First-principles data

Within r²SCAN, the (11-20) rhombohedral Sc3AlO6 surface (R-3) (half a plane of Sc termination above O) is found to have a γ_surf of 2.1 J m-2.

Within r²SCAN, the (001) surface of Ti5Si4 (Pnma) (ending in 4 Ti over Si) is found to have a γ_surf of 2.4 J m-2.

Within r²SCAN, the (100) surface of Cd5S2Se3 (Imm2) (6.3 Å film) is found to have a γ_surf of 0.4 J m-2.

the (100) cubic UMn2 surface (Fd-3m) (half a plane of U termination above 2 Mn) was studied in r²SCAN, where its γ_surf equals 1.8 J m-2.

The (113) surface of Pd6Pt3Ga (P21/m) was studied in r²SCAN, where its γ_surf equals 1.5 J m-2.

The (11-22) surface of PaOs3B (P-6m2) was studied in r²SCAN, where its γ_surf equals 2.0 J m-2.

Within r²SCAN, the (10-10) hexagonal Sc6IrSb2 surface (P-62m) (Sc termination above Sb) is found to have a γ_surf of 1.0 J m-2.

the (20-21) hexagonal ScRhGe surface (P-62m) was studied in r²SCAN, where its γ_surf equals 1.7 J m-2.

Within r²SCAN+rVV10, the (311) surface of Zr2CuSi2 (C2/m) is found to have a γ_surf of 2.2 J m-2.

Within r²SCAN+U, the (010) double perovskite La2MgMnO6 surface is found to have a γ_surf of 1.5 J m-2.

Within r²SCAN+rVV10, the (3-2-12) surface of CsTaF6 (R-3) is found to have a γ_surf of 0.2 J m-2.

Within r²SCAN, the (10-17) rhombohedral Tb2FeCo3 surface (R-3m) is found to have a γ_surf of 1.6 J m-2.

the (110) monoclinic TaNi5 surface (C2/m) (12.8 Å thick film) was studied in r²SCAN+rVV10, where its γ_surf equals 3.1 J m-2.

Within r²SCAN, the (110) A15 Mo3Ir surface is found to have a γ_surf of 3.0 J m-2.

Within r²SCAN+rVV10, the (001) surface of ottemannite Sn2S3 (Pnma) (ending in S over Sn) is found to have a γ_surf of 0.2 J m-2.

the (111) antifluorite K2PtCl6 surface (Fm-3m) (KCl3 termination above Pt) was studied in r²SCAN+rVV10, where its γ_surf equals 0.2 J m-2.

the (110) tetragonal PdNi2Zn3 surface (P4/mmm) (7.8 Å thick film) was studied in SevenNet-l3i5 (machine-learned potential), where its γ_surf equals 1.3 J m-2.

the (211) cubic Th3Ni3Sn4 surface (I-43d) (ISPIN = 1) was studied in r²SCAN, where its γ_surf equals 1.3 J m-2.

Within r²SCAN, the (01-11) surface of RuSi3B4C3 (P3m1) is found to have a γ_surf of 2.5 J m-2.

Within HSE, the (001) monoclinic Pd3Ag2Sn surface (P2/m) (13.9 Å thick film) (remark: doubtful: it includes the strain energy of another functional's geometry) is found to have a γ_surf of 0.9 J m-2.

The (211) surface of MgAl2Te3Se (Aem2) was studied in r²SCAN+rVV10, where its γ_surf equals 0.5 J m-2.

the (01-12) rhombohedral CuNiF6 surface (R-3) (half a plane of F termination above 2 F and CuNi) was studied in r²SCAN+U, where its γ_surf equals 0.7 J m-2.

the (01-13) trigonal Sn5As2Te2 surface (P-3m1) was studied in r²SCAN+rVV10, where its γ_surf equals 0.4 J m-2.

The (201) surface of Nd4SmN4 (C2/m) was studied in r²SCAN, where its γ_surf equals 1.1 J m-2.

The (011) surface of ZnGaGeN3 (C2221) was studied in r²SCAN, where its γ_surf equals 2.0 J m-2.

the (110) tetragonal Ti5WMn4 surface (P4/mmm) (6.3 Å thick film) was studied in MACE-MPA-0 (machine-learned potential), where its γ_surf equals 2.3 J m-2.

The (001) surface of CoNi2 (Immm) (14.7 Å film) was studied in GGA-PBEsol, where its γ_surf equals 2.8 J m-2.

Within r²SCAN, the (103) layered perovskite Sr2RuO4 surface (half a plane of O termination above Sr) is found to have a γ_surf of 1.5 J m-2.

the (11-20) rhombohedral Hf6InN surface (R-3) (8.4 Å thick film) was studied in r²SCAN+SOC (remark: doubtful: it includes the strain energy of another functional's geometry), where its γ_surf equals 2.1 J m-2.

the (110) orthorhombic SrAg2GeS4 surface (Pmn21) (10.6 Å thick film) was studied in r²SCAN, where its γ_surf equals 0.3 J m-2.

Within r²SCAN, the (010) triclinic Ca5Ge3O11 surface (P-1) (2 O (out of GeO2) termination above Ca, Ge (out of GeO2) and O) is found to have a γ_surf of 0.8 J m-2.

Within r²SCAN, the (011) orthorhombic SrGd2BeO5 surface (Pna21) is found to have a γ_surf of 1.2 J m-2.